Computed values

LiThAs (space group I4/mmm) by r2SCAN -> formation enthalpy -1.01 eV/atom
Tl3ReO5 (space group P63mc) by r2SCAN -> net spin moment 0.00 Bohr magnetons per atom
sphalerite (zinc sulfide) by PBEsol -> average electron effective mass 0.17 m_0; vs lab value: electron mass = 0.3 m_e (zincblende, 298 K)
PtAl(0 1 0) surface (space group Cmcm) by PBE -> work function 4.73 eV
La2LuO4Cl (space group P4/mmm) by r2SCANh -> calculated energy band gap 3.53 eV
HAlO2 (space group Pmn21), +3% biaxial strain in the (001) plane, other dimensions held by PBE -> average electron effective mass 0.37 m_0
Ba4Pd11Cd2H2 (space group C2/m) by PBEsol -> volume 19.1 A^3/atom
BaAg2Te2 (space group P-3m1) by r2SCAN+rVV10 -> average electron effective mass 0.16 m_0
GeSiO4 (space group I41md), (110) surface, 6.5 Å film by LDA -> VBM depth below vacuum 8.82 eV
Ba2TiSnO6 (space group P4/mmm), ε_[100] = +3%, uniaxial by HSE06 -> calculated energy band gap 3.66 eV
Au2Se (space group Pn-3m) by PBE -> formation enthalpy -0.01 eV/atom
NaAlGeO4 (space group P63) by r2SCAN+rVV10 -> net spin moment 0.00 Bohr magnetons per atom
Cu4Mn3O8 (space group R-3m) by PBE -> volume 11.1 A^3/atom
rock salt yttrium monosulfide (space group Fm-3m), ε_biax = -1.6% in the (001) plane by r2SCAN -> phonon-limited basal-plane resistivity at 300 K 20.13 μΩ cm, c-axis ρe-ph at 300 K 24.91 μΩ cm, λep 0.678, electron mean free path at 300 K 4.674 nm
HfTi2C3 (space group P-3m1) by PBEsol -> formation enthalpy -0.91 eV/atom
CuMgPdSn (space group F-43m) by LDA -> minimum optical phonon frequency ω_min at the Γ point (imaginary modes negative) 93.75 cm⁻¹
BaMnAu2 (space group P4/mmm), (110) surface, 9.7 Å film by PBE -> electronic density of states near the Fermi level (within about 0.2 eV) 0.675 states/eV per atom, spin polarisation of the electronic states near the Fermi level -33.00 %, maximum local spin moment 4.082 Bohr magnetons
Gd3In (space group Pm-3m) by PBE -> ρ 8.28 g/cm3, decomposition energy ΔEd (compound minus competing phases) -15 meV per atom, E_coh 3.65 eV/atom, density of states at the Fermi level 0.66 per eV per atom
Li2Cd2AlP3 (space group Imm2) by r2SCAN -> formation enthalpy -0.59 eV/atom
TaMoO4 (space group Pm) by LDA -> calculated energy band gap 0.00 eV
K6TcAs3O (space group P63mc) by r2SCAN -> ρ 2.94 g/cm3, decomposition energy ΔEd (compound minus competing phases) 44 meV per atom, E_coh 2.77 eV/atom, density of states at the Fermi level 0.35 per eV per atom
In2PoSe2 (space group R3m) by r2SCAN+rVV10 -> volume 30.0 A^3/atom
BaBe2(PO4)2 (space group P-3) by r2SCAN -> formation enthalpy -2.93 eV/atom
ZnSiO3 (zinc metasilicate) (space group C2/m) by LDA -> formation enthalpy -2.47 eV/atom; vs lab value: ZnSiO3 (phase not stated): formation enthalpy = -1260 kJ/mol (298 K)
Cs4Sb2I3Cl9 (space group Amm2) by HSEsol -> volume 35.6 A^3/atom
BeZnS2 (space group P3m1), uniaxial [0001] strain of +3%, laterally clamped by PBEsol -> average distance from each atom to its closest neighbor 2.185 Å, shortest Be–neighbor distance in the first coordination shell 2.131 Å, longest Be bond length in the first coordination shell 2.188 Å
Sr2MnP2 (space group P4/nmm) by r2SCAN -> net spin moment 0.00 Bohr magnetons per atom
V2Co3Si (space group P63/mmc), nonmagnetic calculation by r2SCAN -> ρ 7.55 g/cm3, E_coh 4.94 eV/atom, density of states at the Fermi level 1.36 per eV per atom
MnP-type nickel monosilicide(1 0 0) surface, 10.3-Å-thick slab by PW91 -> electronic density of states near the Fermi level (within about 0.2 eV) 0.415 states/eV per atom
HgZnSeSO8 (space group Pm), point defect H_i^{0}, supercell of 24 atoms by PBE+D3(BJ) -> calculated widest band gap in the vicinity of the Fermi level 1.576 eV, calculated electronic gap between occupied and empty levels 0.000 eV
BiNb2S4 (space group R-3m) by anisotropic Eliashberg theory in PBEsol -> superconducting critical temperature Tc (anisotropic Migdal–Eliashberg) 3.7 K
B2PSb (space group P-4m2), pressure: 6 GPa by LDA -> volume 13.5 A^3/atom